SrMo2O2(P2O7)2 in P21/c
functional: r2SCAN+U
P–O nearest-neighbor distance: 1.48 angstrom
Mo–O nearest-neighbor distance: 1.68 angstrom
Sr–O nearest-neighbor distance: 2.51 angstrom

K2RaAm2O7 in I4/mmm
functional: r²SCAN
Am–O nearest-neighbor distance: 1.95 angstrom
K–O nearest-neighbor distance: 2.65 angstrom
Ra–O nearest-neighbor distance: 2.99 angstrom